DFT results

Ga2AsP (001) [P-4m2] [zincblende (100)] contacted by SrRuO3 (010) [Pnma] was studied in r²SCAN+rVV10 with HSE06 band edges (remark: this method failed a lab check: a barrier's change between two metals on one substrate), where its E_c − E_F at the interface equals 0.84 eV and its E_F − E_v at the interface equals 0.92 eV.

a Co2MnGe (110) [Fm-3m]/InGaAs2 (100) [P-4m2] [zincblende (110)] stack was studied in r²SCAN+rVV10 (remark: this method failed a lab check: work of separation), where its interface separation energy equals 2.09 J/m².

Within r²SCAN+rVV10, fangite (AsS4Tl3) is found to have a per-axis rms displacement of Tl atoms from equilibrium at 0 K of 0.048 Å, a per-axis rms displacement of As atoms from equilibrium at 0 K of 0.044 Å and a per-axis rms displacement of S atoms from equilibrium at 0 K of 0.062 Å.

Within PET-OMat-S (machine-learned potential), cubic Ga3Sn (Pm-3m, no. 221) is found to have an average volume per atom of 21.6 Å³/atom.

Within GFN1-xTB (tight binding), orthorhombic titanium triselenide (Cmcm, no. 63) is found to have a density of electronic states g(E) within roughly 0.2 eV on either side of the Fermi level of 0.235 states/eV per atom.

Within r²SCAN+rVV10, amorphous In61Ga32Zn7 oxide (remark: a learned potential made the glass) is found to have a Cahill–Pohl κ_min at 300 K of 0.91 W/(m·K), a high-temperature limit of the Cahill-Pohl minimum thermal conductivity of 1.0 W/(m·K), a P-wave velocity V_P of 4.97 km/s and a transverse speed of sound of 2.52 km/s.

Within r²SCAN shifted to the HSE06 gap, orthorhombic GeN2Sr (Pbca, no. 61) is found to have a long-wavelength refractive index of 2.22, a high-frequency dielectric constant ε_∞ of 4.94, a 589 nm refractive index of 2.29, a Δn(λ → ∞) of 0.042, a 589 nm birefringence of 0.042 and a V_d of 24.

Within DFT (r2SCAN), a defect pair of a Sn vacancy defect and substitutional Ta on the Sn site in rutile tin dioxide (remark: Ta_Sn–v_Sn can rearrange into a lower defect) is found to have a (−2/−3) triple acceptor level above the valence band of 1.36 eV.